formula, symmetry, functional, result
C18H12N2O2Pt, P21/c, r2SCAN+rVV10, N 2p PDOS per atom integrated over occupied states 3.2; band center ε_2p − E_VBM of occupied N states -6.28 eV; H 1s PDOS per atom integrated over occupied states 0.6; band center ε_1s − E_VBM of occupied H states -6.70 eV; Pt 5d PDOS per atom integrated over occupied states 8.3; band center ε_5d − E_VBM of occupied Pt states -2.38 eV
AuAgLaGe2, I-4m2, DFT-r2SCAN, Au 5d PDOS per atom integrated over occupied states 9.6; occupied Au 5d band centre relative to E_F -5.14 eV; Ge 4s PDOS per atom integrated over occupied states 1.4; occupied Ge 4s band centre relative to E_F -9.01 eV; Ge 4p PDOS per atom integrated over occupied states 3.0; occupied Ge 4p band centre relative to E_F -3.34 eV
CrSbSe, P21/c, DFT-r2SCAN, Cr 3d PDOS per atom integrated over occupied states 4.8; band center ε_3d − E_VBM of occupied Cr states -2.34 eV; Sb 5s PDOS per atom integrated over occupied states 1.7; band center ε_5s − E_VBM of occupied Sb states -9.27 eV; Sb 5p PDOS per atom integrated over occupied states 3.3; band center ε_5p − E_VBM of occupied Sb states -2.84 eV
CuAsTe, C2/m, DFT-r2SCAN, Te 5s PDOS per atom integrated over occupied states 1.9; occupied Te 5s band centre relative to E_F -11.13 eV; Te 5p PDOS per atom integrated over occupied states 4.3; occupied Te 5p band centre relative to E_F -2.74 eV
Ni2NbSn, P63/mmc, DFT-r2SCAN, Sn 5p PDOS per atom integrated over occupied states 3.1; occupied Sn 5p band centre relative to E_F -3.90 eV
AlAg3S3, P21/c, DFT-r2SCAN, Ag 4d PDOS per atom integrated over occupied states 9.8; band center ε_4d − E_VBM of occupied Ag states -3.56 eV; Al 3p PDOS per atom integrated over occupied states 1.7; S 3p PDOS per atom integrated over occupied states 4.9; band center ε_3p − E_VBM of occupied S states -3.25 eV
Cu4CaGe2, R-3m, DFT-r2SCAN, Cu 3d PDOS per atom integrated over occupied states 9.7; occupied Cu 3d band centre relative to E_F -3.28 eV; Ge 4s PDOS per atom integrated over occupied states 1.6; occupied Ge 4s band centre relative to E_F -8.76 eV; Ge 4p PDOS per atom integrated over occupied states 3.7; occupied Ge 4p band centre relative to E_F -2.99 eV
WY3C3, Cmcm, DFT-r2SCAN, Y 4d PDOS per atom integrated over occupied states 1.9; W 5d PDOS per atom integrated over occupied states 4.6; C 2p PDOS per atom integrated over occupied states 3.3; occupied C 2p band centre relative to E_F -2.57 eV
Al2GaAgLa, Imm2, DFT-r2SCAN, Ga 4s PDOS per atom integrated over occupied states 1.1; occupied Ga 4s band centre relative to E_F -6.93 eV; Ga 4p PDOS per atom integrated over occupied states 2.4; occupied Ga 4p band centre relative to E_F -2.64 eV; Al 3p PDOS per atom integrated over occupied states 2.2; occupied Al 3p band centre relative to E_F -2.98 eV
Ni2SbSe2, P63/mmc, r2SCAN+rVV10, Ni 3d PDOS per atom integrated over occupied states 8.8; occupied Ni 3d band centre relative to E_F -2.19 eV; Sb 5s PDOS per atom integrated over occupied states 1.7; occupied Sb 5s band centre relative to E_F -10.02 eV; Sb 5p PDOS per atom integrated over occupied states 3.3; occupied Sb 5p band centre relative to E_F -4.34 eV
Ti3ZrBa4O12, I4mm, DFT-r2SCAN, Ba 5p PDOS per atom integrated over occupied states 5.9; band center ε_5p − E_VBM of occupied Ba states -10.33 eV; Zr 4d PDOS per atom integrated over occupied states 1.9; band center ε_4d − E_VBM of occupied Zr states -3.16 eV; Ti 3d PDOS per atom integrated over occupied states 2.0; band center ε_3d − E_VBM of occupied Ti states -2.94 eV
InPt9Sb2, P4/mmm, DFT-r2SCAN, Sb 5s PDOS per atom integrated over occupied states 1.7; occupied Sb 5s band centre relative to E_F -10.73 eV; Sb 5p PDOS per atom integrated over occupied states 3.0; occupied Sb 5p band centre relative to E_F -6.28 eV
LaRh2GeBi, P4/nmm, DFT-r2SCAN, La 5d PDOS per atom integrated over occupied states 2.1; occupied La 5d band centre relative to E_F -2.37 eV; La 4f PDOS per atom integrated over occupied states 0.2; occupied La 4f band centre relative to E_F -1.76 eV; Rh 4d PDOS per atom integrated over occupied states 8.4; occupied Rh 4d band centre relative to E_F -2.51 eV
MnLaC, P4/nmm, r2SCAN+rVV10, La 5d PDOS per atom integrated over occupied states 2.2; occupied La 5d band centre relative to E_F -2.00 eV; La 4f PDOS per atom integrated over occupied states 0.2; occupied La 4f band centre relative to E_F -1.83 eV; Mn 3d PDOS per atom integrated over occupied states 5.7; occupied Mn 3d band centre relative to E_F -2.59 eV
PdFeYGe2, I-4m2, DFT-r2SCAN, Ge 4s PDOS per atom integrated over occupied states 1.4; occupied Ge 4s band centre relative to E_F -9.44 eV; Ge 4p PDOS per atom integrated over occupied states 3.1; occupied Ge 4p band centre relative to E_F -3.54 eV
La3NiAu3, Imm2, DFT-r2SCAN, Au 5d PDOS per atom integrated over occupied states 9.5; occupied Au 5d band centre relative to E_F -5.00 eV
AlZn4Sr5, P4/mmm, DFT-r2SCAN, Zn 3d PDOS per atom integrated over occupied states 10; occupied Zn 3d band centre relative to E_F -7.20 eV; Al 3p PDOS per atom integrated over occupied states 2.8; occupied Al 3p band centre relative to E_F -1.07 eV
MnTl4I7, P21/m, r2SCAN+U+rVV10, Tl 6s PDOS per atom integrated over occupied states 1.9; occupied Tl 6s band centre relative to E_F -4.47 eV; Tl 6p PDOS per atom integrated over occupied states 1.1; Mn 3d PDOS per atom integrated over occupied states 5.2; occupied Mn 3d band centre relative to E_F -4.45 eV; I 5p PDOS per atom integrated over occupied states 5.3
YCo2Al, Pmma, DFT-r2SCAN, Y 4d PDOS per atom integrated over occupied states 2.3; occupied Y 4d band centre relative to E_F -2.42 eV; Co 3d PDOS per atom integrated over occupied states 7.7; occupied Co 3d band centre relative to E_F -2.82 eV; Al 3p PDOS per atom integrated over occupied states 2.4; occupied Al 3p band centre relative to E_F -2.72 eV
SnCo2Zr6, Immm, DFT-r2SCAN, Zr 4d PDOS per atom integrated over occupied states 3.1; occupied Zr 4d band centre relative to E_F -1.75 eV; Co 3d PDOS per atom integrated over occupied states 7.8; occupied Co 3d band centre relative to E_F -2.15 eV; Sn 5s PDOS per atom integrated over occupied states 1.3; occupied Sn 5s band centre relative to E_F -8.24 eV
BaSr2GaO, P4/mmm, r2SCAN+rVV10, O 2p PDOS per atom integrated over occupied states 5.4; occupied O 2p band centre relative to E_F -4.20 eV
RbNp2F8, C2/m, r2SCAN+U, F 2p PDOS per atom integrated over occupied states 5.5; band center ε_2p − E_VBM of occupied F states -5.41 eV
BaZn2F7, P21/c, DFT-r2SCAN, Ba 5p PDOS per atom integrated over occupied states 6.0; occupied Ba 5p band centre relative to E_F -9.10 eV; Zn 3d PDOS per atom integrated over occupied states 9.8; occupied Zn 3d band centre relative to E_F -3.98 eV; F 2p PDOS per atom integrated over occupied states 5.7; occupied F 2p band centre relative to E_F -2.27 eV
Mn5MgBr12, C2/m, r2SCAN+U+rVV10, Mn 3d PDOS per atom integrated over occupied states 5.2; band center ε_3d − E_VBM of occupied Mn states -3.30 eV; Br 4p PDOS per atom integrated over occupied states 5.6; band center ε_4p − E_VBM of occupied Br states -2.27 eV
La2Ir2Ag, Immm, DFT-r2SCAN, Ag 4d PDOS per atom integrated over occupied states 9.7; occupied Ag 4d band centre relative to E_F -5.16 eV
hafnium pyroarsenate, C2/c, DFT-r2SCAN, Hf 5d PDOS per atom integrated over occupied states 1.7; band center ε_5d − E_VBM of occupied Hf states -3.20 eV; As 4s PDOS per atom integrated over occupied states 0.5; band center ε_4s − E_VBM of occupied As states -8.52 eV; As 4p PDOS per atom integrated over occupied states 1.2; band center ε_4p − E_VBM of occupied As states -4.64 eV
C14H10Br2CoN2S2, P2/c, r2SCAN+rVV10, N 2p PDOS per atom integrated over occupied states 3.6; band center ε_2p − E_VBM of occupied N states -5.65 eV; H 1s PDOS per atom integrated over occupied states 0.7; band center ε_1s − E_VBM of occupied H states -6.48 eV; Co 3d PDOS per atom integrated over occupied states 7.3; band center ε_3d − E_VBM of occupied Co states -2.03 eV
Pt3PdSr2As4, P-4m2, DFT-r2SCAN, Pd 4d PDOS per atom integrated over occupied states 9.3; occupied Pd 4d band centre relative to E_F -3.08 eV; Pt 5d PDOS per atom integrated over occupied states 9.0; occupied Pt 5d band centre relative to E_F -3.69 eV; As 4s PDOS per atom integrated over occupied states 1.7; occupied As 4s band centre relative to E_F -11.49 eV
SnNi2Hf2Ge, Pm, DFT-r2SCAN, Hf 5d PDOS per atom integrated over occupied states 3.1; band center ε_5d − E_VBM of occupied Hf states -2.29 eV; Ni 3d PDOS per atom integrated over occupied states 8.8; band center ε_3d − E_VBM of occupied Ni states -2.24 eV; Sn 5s PDOS per atom integrated over occupied states 1.3; band center ε_5s − E_VBM of occupied Sn states -7.92 eV
Sn4Ba3P6, P21/m, r2SCAN+rVV10, Ba 5p PDOS per atom integrated over occupied states 6.0; band center ε_5p − E_VBM of occupied Ba states -13.43 eV; Sn 5s PDOS per atom integrated over occupied states 1.3; band center ε_5s − E_VBM of occupied Sn states -8.00 eV; Sn 5p PDOS per atom integrated over occupied states 2.4; P 3p PDOS per atom integrated over occupied states 4.2
Ag3Y4, I4/mmm, DFT-r2SCAN, Y 4d PDOS per atom integrated over occupied states 2.1; occupied Y 4d band centre relative to E_F -1.35 eV; Ag 4d PDOS per atom integrated over occupied states 9.8; occupied Ag 4d band centre relative to E_F -5.13 eV
Rh2Ba6AsI3, C2/m, r2SCAN+rVV10, As 4p PDOS per atom integrated over occupied states 4.9; band center ε_4p − E_VBM of occupied As states -0.71 eV; I 5p PDOS per atom integrated over occupied states 5.7; band center ε_5p − E_VBM of occupied I states -3.62 eV